Computed values

Crystal & Symmetry & Functional & Remark & Result \\
\hline
Na$_{2}$CuP$_{2}$O$_{7}$ & C2/c & r²SCAN+U & - & mean atomic spin moment of copper including its induced spin density 1 μ_B \\
V-Cu-Ga compound V$_{2}$CuGa & Pmmm & r2SCAN & The state that began with all its spins parallel has moments of quite other sizes, and lies 117 meV per spin above this order in r2SCAN, which is far less than in the model. So its spins don't follow the model, and none of these values can be relied on & mean atomic spin moment of vanadium including its induced spin density 1.53 μ_B \\
Ra2ZnReO6 & Fm-3m & r2SCAN & - & mean atomic spin moment of rhenium including its induced spin density 0.99 μ_B \\
strontium copper osmium oxide (Sr$_{2}$CuOsO$_{6}$) & I4/m & r2SCAN & - & mean atomic spin moment of copper including its induced spin density 0.79 μ_B; mean atomic spin moment of osmium including its induced spin density 1.78 μ_B \\
calcium copper rhodium oxide (CaCu$_{3}$Rh$_{4}$O$_{12}$) & Im$\bar{3}$ & r2SCAN & - & mean atomic spin moment of rhodium including its induced spin density 0.25 μ_B \\
GdBN2 & R-3c & r2SCAN & - & mean atomic spin moment of gadolinium including its induced spin density 7 μ_B \\
Ti$_{2}$I$_{5}$Br & Amm2 & r²SCAN+U+rVV10 & - & mean atomic spin moment of titanium including its induced spin density 1 μ_B \\
AgNiScF6 & P-31c & r²SCAN+U & - & mean atomic spin moment of nickel including its induced spin density 2 μ_B \\
Sc2Co3Si & R-3m & r2SCAN & - & mean atomic spin moment of cobalt including its induced spin density 0.87 μ_B \\
Sc-Co-Cu compound Sc$_{8}$CoCu$_{2}$ & C2/m & r2SCAN & - & mean atomic spin moment of cobalt including its induced spin density 0.79 μ_B \\
potassium hexabromoosmate & I4/mmm & r²SCAN+rVV10 & - & mean atomic spin moment of osmium including its induced spin density 2 μ_B \\
KGdSiS$_{4}$ & P2$_{1}$ & r²SCAN+rVV10 & - & mean atomic spin moment of gadolinium including its induced spin density 7 μ_B \\
iron aluminum silicide (Fe$_{2}$AlSi) & P4/mmm & r2SCAN & - & mean atomic spin moment of iron including its induced spin density 0.18 μ_B \\
C$_{12}$H$_{16}$CoN$_{2}$O$_{8}$ & Imm2 & r²SCAN+rVV10 & - & mean atomic spin moment of cobalt including its induced spin density 3 μ_B \\
C$_{16}$H$_{20}$MnN$_{2}$O$_{18}$ & P$\bar{1}$ & r²SCAN+U+rVV10 & - & mean atomic spin moment of manganese including its induced spin density 5 μ_B \\
LiBaHgF6 & P312 & r2SCAN & - & mean atomic spin moment of mercury including its induced spin density 1 μ_B \\